Simulation summary

Y2Pt3PdCd2 [P3m1]
functional: DFT (PBEsol)
cell volume V: 156.2 Å³
number of formula units Z: 1
volume per atom: 19.53 Å³

LuAg2 [P6/mmm]
functional: DFT (PBEsol)
unit cell volume (3 atoms): 60.06 Å³

SrCaS2 [R-3m]
functional: r2SCAN meta-GGA
unit-cell volume (hexagonal axes, 12 atoms): 303.5 Å³

YAH (YAlO3)
functional: DFT (PBEsol)
cell volume (10 atoms): 116.8 Å³

CoSe2 [C2/m]
functional: r2SCAN meta-GGA
unit cell volume (Z = 6): 309.4 Å³

Ni3Pt8Cu [C2/m]
functional: r2SCAN meta-GGA
volume of the conventional unit cell (Z = 2): 334.6 Å³
volume per atom: 13.94 Å³

SrMnRhP2 [I-4m2]
functional: HSE06 hybrid DFT
unit-cell volume (10 atoms): 174.1 Å³

Y4AsP3 [R-3m]
functional: r²SCANh
conventional cell volume (hexagonal axes): 559.9 Å³
number of formula units Z: 3
volume per atom: 23.33 Å³